When hexagonal LaTlSe2 in P6_3/mmc is calculated with GGA-PBEsol, the calculated bandgap is 1.55 eV.

When cubic Fe3Ga in Pm-3n is calculated with r²SCAN, the calculated bandgap is 0.00 eV.

When monoclinic YGa4 in P2_1/m is calculated with r²SCAN, the calculated bandgap is 0.00 eV.

We ran vdW-DF2 on trigonal HfNb2C3 in P-3m1 and found that its calculated bandgap is 0.00 eV.

We ran r2SCAN+U on Ac3Al2VO9 in P-3m1 and found that its calculated bandgap is 1.38 eV.

When orthorhombic bromine monochloride (BrCl) in Cmcm is calculated with HSE, the calculated bandgap is 2.95 eV.

We ran r2SCAN+rVV10 on orthorhombic AgSn3Se4 in Cmmm and found that its calculated bandgap is 0.00 eV.

When tetragonal MgCu2GeTe4 in I-42m (under 2 GPa) is calculated with GGA-PBEsol, the calculated bandgap is 0.15 eV.

When tetragonal Sc2Co in I4/mcm (same cell size and shape as Nb2Co) is calculated with GGA-PBEsol, the calculated bandgap is 0.00 eV.

We ran HSE on AmZn3P3 in Cmcm and found that its calculated bandgap is 0.00 eV.

We ran HSE on Sn3Te in P4/mmm and found that its calculated bandgap is 0.00 eV.

When HfSnSe2Te2 in Cm is calculated with r2SCAN+D3(BJ), the calculated bandgap is 0.00 eV.

We ran rVV10 on rhombohedral CaFCl in R-3m and found that its calculated bandgap is 5.28 eV.

When Cs2RbIrBr6 in Fm-3m is calculated with r2SCAN+rVV10, the calculated bandgap is 2.09 eV.

When rhombohedral Al5N3As2 in R3m (same cell size and shape as Ga5N3As2) is calculated with LDA (VWN), the calculated bandgap is 0.00 eV.

When monoclinic manganese(II) iodate (Mn(IO3)2) in P2_1 is calculated with HSE, the calculated bandgap is 3.40 eV.